{"compound": "Cu10InSn", "space_group": "C2/m", "method": "PET-OMat-S (machine-learned potential)", "conventional cell volume (Z = 2) [Å³]": 324.4}
{"compound": "TiFe5Al2", "space_group": "I4_1/amd", "method": "r²SCAN", "conventional cell volume (Z = 4) [Å³]": 409.0}
{"compound": "Ca2Au3Ga", "space_group": "R-3m", "method": "GGA-PBEsol", "conventional cell volume (hexagonal axes) [Å³]": 362.8, "number of atoms in the cell": 18, "volume per atom [Å³]": 20.15}
{"compound": "Ca2Pd5In", "space_group": "I4/mmm", "method": "r²SCAN", "conventional cell volume (16 atoms) [Å³]": 284.5}
{"compound": "TiPd5", "space_group": "Cmmm", "method": "EAM (force field)", "conventional cell volume [Å³]": 184.6, "number of formula units Z": 2, "volume per atom [Å³]": 15.38}
{"compound": "La4CoCu3", "space_group": "Pmm2", "method": "r2SCAN+rVV10", "conventional cell volume [Å³]": 380.0, "number of formula units Z": 2, "volume per atom [Å³]": 23.75}
{"compound": "CoIrGe4", "space_group": "P4/mmm", "method": "r²SCAN", "conventional cell volume (6 atoms) [Å³]": 95.58}
{"compound": "Ag3In", "space_group": "I4/mmm", "method": "mBEEF", "conventional cell volume [Å³]": 146.9, "number of formula units Z": 2}
{"compound": "Ru7Pb3", "space_group": "C2/m", "method": "HSE", "conventional cell volume (20 atoms) [Å³]": 320.5}
{"compound": "PdNiIn3", "space_group": "P3m1", "method": "PET-OMat-S (machine-learned potential)", "conventional cell volume (Z = 1) [Å³]": 97.47}
{"compound": "Zn3In2Te6", "space_group": "P3m1", "method": "PBE+D3(BJ)", "conventional cell volume [Å³]": 336.0, "number of formula units Z": 1}
{"compound": "HfSnO4", "space_group": "P-421m", "method": "GGA-PBEsol", "conventional cell volume [Å³]": 147.7, "number of atoms in the cell": 12}
{"compound": "W3CrO12", "space_group": "I4mm", "method": "r²SCAN", "conventional cell volume [Å³]": 438.9, "number of formula units Z": 2, "volume per atom [Å³]": 13.72}
{"compound": "Hf2GeN4", "space_group": "P4_122", "method": "r²SCAN", "conventional cell volume (28 atoms) [Å³]": 340.2}
{"compound": "CsSmCdSe3", "space_group": "Cmcm", "method": "r²SCAN", "conventional cell volume (24 atoms) [Å³]": 791.3}
{"compound": "Cd2MnI5Cl", "space_group": "Cm", "method": "r2SCAN+rVV10", "conventional cell volume (18 atoms) [Å³]": 607.8}